DFT results

According to r2SCAN, ScIrPdIn in F-43m has an E_above_hull of 51 meV/atom, a cohesive energy of the solid of 5.21 eV/atom, a DOS at the Fermi level of 0.47 per eV per atom, an unrenormalized Sommerfeld coefficient γ0 of 4.48 mJ/(mol K²), a mass per unit volume of 11.2 g cm⁻³ and a ΔHf (incl. SOC) of -0.782 eV/atom.
According to r2SCAN, Ni3VTi4 in P4/mmm, No. 123 has an E_above_hull of 49 meV/atom, a cohesive energy of the solid of 4.93 eV/atom, a DOS at the Fermi level of 1.12 per eV per atom, an unrenormalized Sommerfeld coefficient γ0 of 21.12 mJ/(mol K²) and a mass per unit volume of 6.24 g cm⁻³.
According to r²SCAN+U, MnSb2O6 in C2/m, No. 12 has an E_above_hull of 60 meV/atom, a DOS at the Fermi level of 0.12 per eV per atom, an unrenormalized Sommerfeld coefficient γ0 of 2.52 mJ/(mol K²), a mass per unit volume of 6.14 g cm⁻³ and a ΔHf (incl. SOC) of -1.722 eV/atom.
At the r2SCAN level, Au3V12Ge in Pmmm, No. 47 shows an E_above_hull of 5 meV/atom, a cohesive energy of the solid of 4.57 eV/atom, a DOS at the Fermi level of 0.89 per eV per atom, an unrenormalized Sommerfeld coefficient γ0 of 33.6 mJ/(mol K²), a mass per unit volume of 9.24 g cm⁻³ and a ΔHf (incl. SOC) of -0.210 eV/atom.
At the r2SCAN level, Ni9TiSi2 in P4/mmm, No. 123 shows an E_above_hull of 6 meV/atom, a cohesive energy of the solid of 5.10 eV/atom, a DOS at the Fermi level of 0.40 per eV per atom, an unrenormalized Sommerfeld coefficient γ0 of 11.4 mJ/(mol K²) and a mass per unit volume of 8.16 g cm⁻³.
At the r2SCAN level, Al3Pt2Sr in C2/m, No. 12 shows an E_above_hull of 51 meV/atom, a cohesive energy of the solid of 4.94 eV/atom, a DOS at the Fermi level of 0.42 per eV per atom, an unrenormalized Sommerfeld coefficient γ0 of 5.94 mJ/(mol K²), a mass per unit volume of 7.71 g cm⁻³ and a ΔHf (incl. SOC) of -0.945 eV/atom.
At the r2SCAN level, Cu2Sr3 in R-3, No. 148 shows an E_above_hull of 60 meV/atom, a cohesive energy of the solid of 2.64 eV/atom, a DOS at the Fermi level of 0.61 per eV per atom, an unrenormalized Sommerfeld coefficient γ0 of 7.20 mJ/(mol K²) and a mass per unit volume of 3.88 g cm⁻³.
According to r2SCAN, Ga3Cr4Sc2C3 in C2/c, No. 15 has an E_above_hull of 0.0 meV/atom, a cohesive energy of the solid of 4.87 eV/atom, a DOS at the Fermi level of 0.34 per eV per atom, an unrenormalized Sommerfeld coefficient γ0 of 9.6 mJ/(mol K²) and a mass per unit volume of 5.97 g cm⁻³.
At the r2SCAN level, Hf3Si in Pm-3n shows an E_above_hull of 352 meV/atom, a cohesive energy of the solid of 6.18 eV/atom, a DOS at the Fermi level of 1.09 per eV per atom, an unrenormalized Sommerfeld coefficient γ0 of 10.28 mJ/(mol K²), a mass per unit volume of 12.07 g cm⁻³ and a ΔHf (incl. SOC) of -0.241 eV/atom.
According to r2SCAN, Sc3Te2Se in C2/m, No. 12 has an E_above_hull of 63 meV/atom, a cohesive energy of the solid of 4.65 eV/atom, a DOS at the Fermi level of 0.40 per eV per atom, an unrenormalized Sommerfeld coefficient γ0 of 5.70 mJ/(mol K²), a mass per unit volume of 5.46 g cm⁻³ and a ΔHf (incl. SOC) of -1.451 eV/atom.
At the r2SCAN level, In2Pd9Y in P4/mmm, No. 123 shows an E_above_hull of 20 meV/atom, a cohesive energy of the solid of 4.43 eV/atom, a DOS at the Fermi level of 0.66 per eV per atom, an unrenormalized Sommerfeld coefficient γ0 of 18.8 mJ/(mol K²) and a mass per unit volume of 10.77 g cm⁻³.
At the r²SCAN+rVV10 level, BiGaIn in P2_1/m, No. 11 shows an E_above_hull of 97 meV/atom, a cohesive energy of the solid of 2.67 eV/atom, a DOS at the Fermi level of 0.42 per eV per atom, an unrenormalized Sommerfeld coefficient γ0 of 2.97 mJ/(mol K²), a mass per unit volume of 8.50 g cm⁻³ and a ΔHf (incl. SOC) of 0.075 eV/atom.
At the r2SCAN level, La3MgCo in C2/m shows an E_above_hull of 74 meV/atom, a cohesive energy of the solid of 3.66 eV/atom, a DOS at the Fermi level of 1.03 per eV per atom, an unrenormalized Sommerfeld coefficient γ0 of 12.10 mJ/(mol K²) and a mass per unit volume of 5.45 g cm⁻³.
At the r2SCAN level, CrVSi4 in C2/m, No. 12 shows an E_above_hull of 44 meV/atom, a cohesive energy of the solid of 4.79 eV/atom, a DOS at the Fermi level of 0.40 per eV per atom, an unrenormalized Sommerfeld coefficient γ0 of 5.64 mJ/(mol K²) and a mass per unit volume of 4.94 g cm⁻³.
According to r2SCAN, CuRh3Ca2 in R-3m, No. 166 has an E_above_hull of 0.0 meV/atom, a cohesive energy of the solid of 4.47 eV/atom, a DOS at the Fermi level of 0.65 per eV per atom, an unrenormalized Sommerfeld coefficient γ0 of 9.24 mJ/(mol K²) and a mass per unit volume of 7.24 g cm⁻³.
At the r2SCAN level, Dy4Ni10Ga21 in C2/m shows an E_above_hull of 9 meV/atom, a DOS at the Fermi level of 0.28 per eV per atom, an unrenormalized Sommerfeld coefficient γ0 of 23.5 mJ/(mol K²) and a mass per unit volume of 8.52 g cm⁻³.
At the r2SCAN level, NiSi4P4 in P1 shows an E_above_hull of 83 meV/atom, a cohesive energy of the solid of 4.28 eV/atom, a DOS at the Fermi level of 0.07 per eV per atom, an unrenormalized Sommerfeld coefficient γ0 of 1.53 mJ/(mol K²) and a mass per unit volume of 3.22 g cm⁻³.
According to r2SCAN, GaCu5Ni6 in Immm, No. 71 has an E_above_hull of 61 meV/atom, a cohesive energy of the solid of 4.22 eV/atom, a DOS at the Fermi level of 0.62 per eV per atom, an unrenormalized Sommerfeld coefficient γ0 of 17.6 mJ/(mol K²) and a mass per unit volume of 9.28 g cm⁻³.
At the r2SCAN level, InNi6V in P4/mmm, No. 123 shows an E_above_hull of 5 meV/atom, a cohesive energy of the solid of 4.54 eV/atom, a DOS at the Fermi level of 0.17 per eV per atom, an unrenormalized Sommerfeld coefficient γ0 of 3.20 mJ/(mol K²) and a mass per unit volume of 9.20 g cm⁻³.
According to r2SCAN, Ni9ScSr2 in R-3m, No. 166 has an E_above_hull of 107 meV/atom, a cohesive energy of the solid of 4.17 eV/atom, a DOS at the Fermi level of 0.61 per eV per atom, an unrenormalized Sommerfeld coefficient γ0 of 17.4 mJ/(mol K²) and a mass per unit volume of 7.14 g cm⁻³.
According to r2SCAN, ZnY6Se3S2 in C2/m, No. 12 has an E_above_hull of 0.0 meV/atom, a cohesive energy of the solid of 5.17 eV/atom, a DOS at the Fermi level of 0.32 per eV per atom, an unrenormalized Sommerfeld coefficient γ0 of 9.1 mJ/(mol K²) and a mass per unit volume of 5.34 g cm⁻³.
At the r2SCAN level, Cr2Ti3Si3 in P6_3/mcm, No. 193 shows an E_above_hull of 0.0 meV/atom, a cohesive energy of the solid of 5.00 eV/atom, a DOS at the Fermi level of 0.58 per eV per atom, an unrenormalized Sommerfeld coefficient γ0 of 10.88 mJ/(mol K²) and a mass per unit volume of 5.04 g cm⁻³.
At the r2SCAN level, Cu2PtSc2 in Immm, No. 71 shows an E_above_hull of 93 meV/atom, a cohesive energy of the solid of 4.91 eV/atom, a DOS at the Fermi level of 0.52 per eV per atom, an unrenormalized Sommerfeld coefficient γ0 of 6.15 mJ/(mol K²), a mass per unit volume of 8.31 g cm⁻³ and a ΔHf (incl. SOC) of -0.599 eV/atom.
According to r2SCAN, Ga2IrZr6 in P-62m, No. 189 has an E_above_hull of 31 meV/atom, a cohesive energy of the solid of 5.79 eV/atom, a DOS at the Fermi level of 1.13 per eV per atom, an unrenormalized Sommerfeld coefficient γ0 of 24.03 mJ/(mol K²), a mass per unit volume of 7.91 g cm⁻³ and a ΔHf (incl. SOC) of -0.579 eV/atom.
According to r2SCAN, CuRhY2 in Fm-3m, No. 225 has an E_above_hull of 31 meV/atom, a cohesive energy of the solid of 4.95 eV/atom, a DOS at the Fermi level of 0.60 per eV per atom, an unrenormalized Sommerfeld coefficient γ0 of 5.64 mJ/(mol K²) and a mass per unit volume of 7.03 g cm⁻³.
At the r2SCAN level, In5Au2Sr in Immm, No. 71 shows an E_above_hull of 42 meV/atom, a cohesive energy of the solid of 3.01 eV/atom, a DOS at the Fermi level of 0.34 per eV per atom, an unrenormalized Sommerfeld coefficient γ0 of 6.32 mJ/(mol K²), a mass per unit volume of 8.84 g cm⁻³ and a ΔHf (incl. SOC) of -0.438 eV/atom.
At the r2SCAN level, Al3Cu3Zr2Hf in Amm2, No. 38 shows an E_above_hull of 0.0 meV/atom, a cohesive energy of the solid of 4.93 eV/atom, a DOS at the Fermi level of 0.31 per eV per atom, an unrenormalized Sommerfeld coefficient γ0 of 6.66 mJ/(mol K²), a mass per unit volume of 7.14 g cm⁻³ and a ΔHf (incl. SOC) of -0.465 eV/atom.
At the r2SCAN level, AlInAg2 in C2/m, No. 12 shows an E_above_hull of 89 meV/atom, a cohesive energy of the solid of 2.90 eV/atom, a DOS at the Fermi level of 0.31 per eV per atom, an unrenormalized Sommerfeld coefficient γ0 of 2.96 mJ/(mol K²) and a mass per unit volume of 7.95 g cm⁻³.
At the r2SCAN level, CrTa12 in R-3m, No. 166 shows an E_above_hull of 100 meV/atom, a cohesive energy of the solid of 7.52 eV/atom, a DOS at the Fermi level of 0.60 per eV per atom, an unrenormalized Sommerfeld coefficient γ0 of 18.6 mJ/(mol K²), a mass per unit volume of 15.7 g cm⁻³ and a ΔHf (incl. SOC) of 0.086 eV/atom.
At the r2SCAN level, AlGaPt2Mg4 in P-6m2, No. 187 shows an E_above_hull of 0.0 meV/atom, a cohesive energy of the solid of 3.81 eV/atom, a DOS at the Fermi level of 0.27 per eV per atom, an unrenormalized Sommerfeld coefficient γ0 of 5.04 mJ/(mol K²), a mass per unit volume of 6.85 g cm⁻³ and a ΔHf (incl. SOC) of -0.725 eV/atom.
At the r2SCAN level, Hf4ZrRh in P4/mmm shows an E_above_hull of 41 meV/atom, a cohesive energy of the solid of 6.38 eV/atom, a DOS at the Fermi level of 0.89 per eV per atom, an unrenormalized Sommerfeld coefficient γ0 of 12.66 mJ/(mol K²), a mass per unit volume of 12.13 g cm⁻³ and a ΔHf (incl. SOC) of -0.292 eV/atom.
According to r2SCAN, Hf2Ga3Al in Cmmm has an E_above_hull of 26 meV/atom, a cohesive energy of the solid of 4.62 eV/atom, a DOS at the Fermi level of 0.29 per eV per atom, an unrenormalized Sommerfeld coefficient γ0 of 4.08 mJ/(mol K²), a mass per unit volume of 9.54 g cm⁻³ and a ΔHf (incl. SOC) of -0.485 eV/atom.